First-principles data

SnGe4Si7 (P3m1), +3% biaxial strain parallel to (0001) by HSE -> computed band gap Eg 0.42 eV
Sc4SeS5 (Cm) by r²SCAN -> volume 21.8 Å3/atom
BaPdSb2 (barium palladium antimonide) (Cmcm) by r2SCAN+rVV10 -> optical reflectivity R at 450 nm 39 %, optical reflectivity R at 550 nm 43 %, optical reflectivity R at 633 nm 51 %, optical reflectivity R at 650 nm 52 %
Ga2S3 (gallium sulfide) (Imm2), electron carriers by HSE06 + spin-orbit coupling -> peak thermoelectric power factor per relaxation time at 300 K for a thermopower magnitude of 100 μV/K or more 2.1 ×10¹⁰ W/(m K² s), peak thermoelectric power factor per relaxation time at 600 K for a thermopower magnitude of 100 μV/K or more 6.7 ×10¹⁰ W/(m K² s)
ZrTaMo2S8 (zirconium tantalum molybdenum sulfide) (Pmm2) by rev-vdW-DF2 -> density of electronic states g(E) within roughly 0.4 eV on either side of the Fermi level 0.540 states/eV per atom
RbIrF6 (rubidium iridium fluoride) (R-3m), at the lattice parameters of KIrF6 by r²SCAN -> minimum optical phonon frequency ω_min at the Γ point (imaginary modes negative) -101.9 1/cm
OsSi (osmium silicide) (F-43m) by r2SCAN+rVV10 -> heat of formation 0.73 eV atom⁻¹; vs lab value: OsSi (P213): formation enthalpy -65.2 kJ/mol (298 K)
BaCuBiAs (barium copper bismuth arsenide) (P4/nmm), (100) facet, 10.9 Å slab by LDA (remark: doubtful: it includes the strain energy of another functional's geometry) -> γ_surf 0.73 J/m2
Sr-Pb compound SrPb2 (P-3m1) by r²SCAN -> bulk modulus B0 33 GPa
Ta-Nb-Rh compound TaNb2Rh (Ama2) by r²SCAN -> free-carrier plasma frequency 3.71 eV, Fermi-surface rms average of vF 4.37 ×10⁵ m/s, electrical resistivity times electron MFP 16.2 ×10⁻¹⁶ Ω m², lowest plasma frequency ωp 3.70 eV, maximum plasma frequency 3.72 eV, figure of merit ρλ along the optimal transport axis 15.8 ×10⁻¹⁶ Ω m²
Fr2AgSbBr2Cl4 (I4/mmm) by GGA-PBEsol -> volume 31.4 Å3/atom
BaSrO2 (barium strontium oxide) (R-3m) by G0W0 from r2SCAN (with r2SCAN's spin-orbit coupling added) -> computed Eg^dir (G0W0+SOC) 4.58 eV, computed G₀W₀+SOC gap difference Eg(direct) − Eg(fundamental) 0.00 eV
high-temperature GeSe2, antimony incorporated on the germanium sublattice (SbGe), crystallographic site 4e at (0.16, 0.5, 0.3), synthesis conditions most favoring the defect by r2SCAN+rVV10 with HSE06 band edges -> defect formation energy at mid-gap 0.95 eV
tetragonal Nb5Se4(100)/monoclinic tantalum triselenide (001) interface by r2SCAN+rVV10 -> work of separation 0.664 J/m2, smallest cross-interface atomic separation 2.63 Å, work function difference (Nb5Se4 minus TaSe3) -1.51 eV
AgScSeS (Cm) by r²SCAN -> volume 20.8 Å3/atom
Ca-Pd-Au-Ga compound Ca2Pd3AuGa4 (P-4m2) by r²SCAN -> heat of formation -0.71 eV atom⁻¹
GaAlP2 (gallium aluminum phosphide) (R3m) by r²SCAN -> minimum optical phonon frequency ω_min at the Γ point (imaginary modes negative) 97.45 1/cm
Nb2Te3 (niobium telluride) (C2/m) by r2SCAN+rVV10 -> u_rms(Nb) along a at 298 K 0.088 Å, square root of the b-axis mean-square displacement of Nb at 298 K 0.097 Å, rms thermal displacement of Nb atoms parallel to c at 298 K 0.074 Å, u_rms(Te) along a at 298 K 0.091 Å, square root of the b-axis mean-square displacement of Te at 298 K 0.080 Å, rms thermal displacement of Te atoms parallel to c at 298 K 0.082 Å
K3NpO4(OH)2·2H2O (P2_1/c) by r2SCAN shifted to the HSE06 gap + spin-orbit coupling -> direct-transition absorption onset at α = 1 × 10⁴ cm⁻¹ 3.85 eV, computed energy difference ΔE (absorption onset minus band gap) 0.47 eV, direct-transition absorption onset at α = 10 × 10⁴ cm⁻¹ 4.77 eV, coefficient of direct absorption for 589 nm light 0.00 per μm, ideal PCE at 0.5 μm absorber thickness (direct transitions only) 0.4 %
RbSrSb (rubidium strontium antimonide) (P6_3/mmc), at the lattice parameters of KSrSb by r²SCAN -> G_VRH 20.85 GPa, VRH-averaged elastic modulus E 51.25 GPa, elastic stiffness constant C11 63.58 GPa, elastic stiffness constant C12 24.43 GPa, elastic stiffness constant C13 17.70 GPa
In2GaAs3 (indium gallium arsenide) (P3m1) by r2SCAN+rVV10 -> heat of formation -0.36 eV atom⁻¹
Cu3PSe2S2 (Pmn21), electrons by HSE06 + spin-orbit coupling -> absolute Seebeck coefficient S(T = 900 K) at doping level N = 1e+18 cm⁻³ -717 uV/K, absolute Seebeck coefficient S(T = 900 K) at doping level N = 1e+19 cm⁻³ -519 uV/K, absolute Seebeck coefficient S(T = 900 K) at doping level N = 1e+20 cm⁻³ -322 uV/K, absolute Seebeck coefficient S(T = 900 K) at doping level N = 1e+21 cm⁻³ -136 uV/K
Ba-Bi compound Ba2Bi3 (P4/mbm) by r2SCAN+rVV10 -> free-carrier plasma frequency 3.14 eV, Fermi-surface rms average of vF 5.05 ×10⁵ m/s, electrical resistivity times electron MFP 26.6 ×10⁻¹⁶ Ω m², lowest plasma frequency ωp 2.60 eV, maximum plasma frequency 3.38 eV, figure of merit ρλ along the optimal transport axis 23.8 ×10⁻¹⁶ Ω m²
Mg-Ir-Cu-In compound Mg3Ir2CuIn3 (P-62m) by r²SCAN -> CIELAB lightness L* 83, a* value 3, b* coordinate in CIELAB colour space 9, CIELAB chroma C* 10
Fe6CoGe (R-3m) by r²SCAN -> elastic shear modulus 70 GPa, E-modulus 185 GPa
Sc2MgGe2 (P4/mbm), (201) surface by r²SCAN -> γ_surf 1.30 J/m2
CsPuS2 (cesium plutonium sulfide) (R-3m) by r2SCAN+rVV10 -> magnetization M 1.25 μB per atom
Sr-Rh-Sn compound Sr2Rh12Sn7 (P-6), wavelength: 633, thickness: 10 by PBEsol, from the optical spectrum -> plasma frequency of the conduction electrons 1.81 eV
Ta2Ru3Si2 (tantalum ruthenium silicide) (R3m) by r²SCAN -> E_hull 28 meV/atom, cohesive energy (E_coh) 6.92 eV atom⁻¹, calculated density 11.19 g cm⁻³, formation enthalpy with spin-orbit coupling -0.620 eV atom⁻¹
La2Ir9B6 (lanthanum iridium boride) (P6/mmm) by r²SCAN -> CIELAB lightness L* 72, a* value 1, b* coordinate in CIELAB colour space 0.00, CIELAB chroma C* 1
InGaZnO4 (indium gallium zinc oxide) (P2/m), vacancy–lithium complex (VGa–LiZn), ordered alloy structure by r²SCAN (remark: Li_Zn–v_Ga(-3) can rearrange into a lower defect; Li_Zn–v_Ga can rearrange into a lower defect; v_Ga(-2) can rearrange into a lower defect; v_Ga can rearrange into a lower defect) -> binding energy of the complex for Li_{Zn}′ + Vac_{Ga}′′ → (Li_{Zn}–Vac_{Ga})′′′ (> 0 is attractive) -0.60 eV
C12H6N2O2S (P21/c), at 4 GPa by HSE06+D3 -> longest center-to-vertex distance in the H coordination polyhedron 1.081 Å, (V − V0)/V0 -16.82 %